| formula | space group | functional | remark | result |
|---|---|---|---|---|
| NaAuO2 | Cmcm | MACE-MPA-0 (machine-learned potential) | - | unit cell volume 254.9 Å³; number of formula units Z 4; volume per atom 15.93 Å³ |
| cesium hexafluorohafnate (Cs₂HfF₆) | P3̄m1 | r2SCAN+rVV10 | - | unit cell volume 169.1 Å³; number of formula units Z 1; volume per atom 18.79 Å³ |
| HfZr₂TaN₄ (hafnium zirconium tantalum nitride) | P2/m | DFT (r2SCAN) | - | unit cell volume 92.32 Å³; number of formula units Z 1; volume per atom 11.54 Å³ |
| As3 Ga1 In6 Sb4 | Cm | DFT (r2SCAN) | - | unit cell volume (Z = 2) 876.1 Å³ |
| C1 Si3 | P3 | MACE-MPA-0 (machine-learned potential) | - | unit cell volume (12 atoms) 179.6 Å³; volume per atom 14.96 Å³ |
| dizirconium carbide (Zr₂C) | R3̄m | DFT (r2SCAN) | doubtful: two programs disagree under PBEsol | unit cell volume (hexagonal axes) 156.1 Å³; number of formula units Z 3 |
| K₂CdSnBr₆ (potassium cadmium tin bromide) | R3 | PET-OMAD-S (machine-learned potential) | - | unit cell volume (hexagonal axes, 30 atoms) 1005 Å³ |
| intermetallic Ba₈Ni₂Cd₇ | I4/mmm | DFT (r2SCAN) | - | unit cell volume (34 atoms) 1195 Å³ |
| intermetallic Sc₃CoIn₂ | P4/mmm | MACE-MPA-0 (machine-learned potential) | - | unit cell volume 120.4 Å³; number of atoms in the cell 6; volume per atom 20.07 Å³ |
| FrTl₂NbSe₄ (francium thallium niobium selenide) | I4̄2m | r2SCAN+D3(BJ)-ATM | - | unit cell volume (Z = 2) 554.6 Å³ |
| Y5Mg4Ru | P4/mmm | DFT (r2SCAN) | - | unit cell volume (10 atoms) 259.1 Å³; volume per atom 25.91 Å³ |
| intermetallic Ca₂YAu₆ | C2/m | DFT (r2SCAN) | - | unit cell volume 382.0 Å³; number of formula units Z 2 |
| lanthanum zirconate pyrochlore | - | vdW-DF3-opt2 | - | unit cell volume 1257 Å³; number of formula units Z 8 |
| pyrite-type platinum diarsenide | - | DFT (PBEsol) | - | unit cell volume (Z = 4) 214.5 Å³ |
| Ge1 Se1 Te1 | P3m1 | DFT (LDA) | - | unit cell volume (Z = 1) 69.43 Å³ |
| intermetallic Cr₂Co₃Cu | P4/mmm | PET-OMat-S (machine-learned potential) | - | unit cell volume 65.47 Å³; number of formula units Z 1 |
| wurtzite beryllium oxide | - | DFT (r2SCAN) | - | unit cell volume 27.40 Å³; number of formula units Z 2 |
| Ni12RhGe3 | P4/mmm | DFT (r2SCAN) | - | unit cell volume 178.9 Å³; number of atoms in the cell 16; volume per atom 11.18 Å³ |
| molybdenum monoboride (MoB) | I4₁/amd | HSEsol | - | unit cell volume 160.1 Å³; number of atoms in the cell 16 |
| Ba2 Cl2 Cu1 O2 | I4/mmm | r2SCAN+rVV10 | - | unit cell volume (Z = 2) 274.0 Å³; volume per atom 19.57 Å³ |
| Ba₂LaRuO₆ (barium lanthanum ruthenium oxide) | R3̄ | DFT (PBEsol) | not the ground state | unit cell volume (hexagonal axes, 30 atoms) 459.5 Å³; volume per atom 15.32 Å³ |
| intermetallic VCu₈ | I4/mmm | DFT (r2SCAN) | not the ground state | unit cell volume (18 atoms) 214.5 Å³ |
| Si3C2Ge | Imm2 | hybrid DFT (HSE06) | - | unit cell volume 156.6 Å³; number of atoms in the cell 12; volume per atom 13.05 Å³ |
| intermetallic W₂CoNi | P4/mmm | rSCAN | not the ground state; doubtful | unit cell volume 53.25 Å³; number of atoms in the cell 4 |